DFT results

compound & symmetry & functional & result \\
\hline
Cd2SeTe & P3m1 & GGA-PBE & unit cell volume 130.7 Å³; number of formula units Z 1 \\
Al2GaInP4 & Pm & GGA-PBE & unit cell volume 177.3 Å³; number of formula units Z 1; volume per atom 22.16 Å³ \\